Ba6AuO2 [C2/c, #15]; r²SCAN+rVV10; nearest-neighbour bond length d(Ba–O) 2.49 Å; nearest-neighbour bond length d(Ba–Au) 3.24 Å
CaV2O6 [C2/m, #12]; r2SCAN meta-GGA; nearest-neighbour bond length d(V–O) 1.66 Å; nearest-neighbour bond length d(Ca–O) 2.31 Å
C8H8N2O3 [P-1, #2]; r²SCAN+rVV10; nearest-neighbour bond length d(H–O) 0.98 Å; nearest-neighbour bond length d(H–N) 1.04 Å; nearest-neighbour bond length d(C–H) 1.08 Å; nearest-neighbour bond length d(C–O) 1.25 Å; nearest-neighbour bond length d(C–N) 1.33 Å
GdCo5P3 [Pnma, #62]; r2SCAN meta-GGA; nearest-neighbour bond length d(Co–P) 2.13 Å; nearest-neighbour bond length d(Gd–P) 2.79 Å
Ta2WSe6 [C2/m, #12]; r²SCAN+rVV10; nearest-neighbour bond length d(Ta–Se) 2.48 Å; nearest-neighbour bond length d(W–Se) 2.59 Å
La2Ni4GaSn3 [P-4m2, #115]; r2SCAN meta-GGA; nearest-neighbour bond length d(Ni–Ga) 2.53 Å; nearest-neighbour bond length d(Ni–Sn) 2.53 Å; nearest-neighbour bond length d(La–Ni) 3.34 Å
BaCaPt10 [Pmmm, #47]; r2SCAN meta-GGA; nearest-neighbour Pt–Pt distance 2.65 Å; nearest-neighbour bond length d(Ca–Pt) 3.07 Å; nearest-neighbour bond length d(Ba–Pt) 3.20 Å
SrNi5Sn3 [Cmcm, #63]; r2SCAN meta-GGA; nearest-neighbour Ni–Ni distance 2.46 Å; nearest-neighbour bond length d(Ni–Sn) 2.48 Å; nearest-neighbour bond length d(Sr–Sn) 3.38 Å